Simulation summary

AlLa3O6 in Cmc2_1, no. 36 by first-order quasi-harmonic phonons in HSE06 (with r2SCAN's k-mesh correction) → volume at 300 K with vibrations by HSE06 15.65 Å³ per atom, share of the positive part of the expansion at 300 K that modes with a negative Grüneisen parameter cancel, by HSE06 0.00 %